1. Cu₄V₃ (P6/mmm): r²SCAN+SOC conventional cell volume 88.09 Å³, number of formula units Z 1
2. C₁₀H₈ClMnN₃O₂ (P1̄): r²SCAN+rVV10 conventional cell volume (Z = 2) 536.5 Å³
3. NaCl-type NaBr: revPBE conventional cell volume (Z = 4) 235.7 Å³
4. PdPtFe₆ (Fm3̄m): EAM (force field) conventional cell volume 392.8 Å³, number of atoms in the cell 32
5. MoP₂ (Cmc2₁): HSE06 conventional cell volume (12 atoms) 172.7 Å³
6. WSi (Pm3̄m): MS2 conventional cell volume (Z = 1) 27.69 Å³
7. defect chalcopyrite ZnGa2Te4 (I-4): PBE conventional cell volume (Z = 2) 442.5 Å³, volume per atom 31.61 Å³
8. PbCdS2 (R-3m): revPBE conventional cell volume (hexagonal axes) 294.4 Å³, number of formula units Z 3, volume per atom 24.54 Å³
9. Nb2IrAl3 (P63/mmc): r²SCAN conventional cell volume 185.4 Å³, number of formula units Z 2
10. Cd₃AsClI₂ (Pm): MACE-MPA-0 (machine-learned potential) conventional cell volume 259.2 Å³, number of formula units Z 1
11. Al₆Cu₆Lu (Immm): PBE conventional cell volume (Z = 2) 377.6 Å³, volume per atom 14.52 Å³
12. C₃₄H₃₀N₄S₂ (P1̄): LDA conventional cell volume (70 atoms) 617.1 Å³
13. PbFCl-type SrFCl: PBE conventional cell volume 122.2 Å³, number of formula units Z 2
14. Ir₂NiSi₆ (Immm): PBEsol conventional cell volume (Z = 2) 261.7 Å³, volume per atom 14.54 Å³
15. GaB₃P₂Sb₂ (Amm2): HISS conventional cell volume (Z = 2) 264.6 Å³
16. Hf3Co2Au3 (P-62m): PET-OMat-S (machine-learned potential) conventional cell volume (8 atoms) 136.3 Å³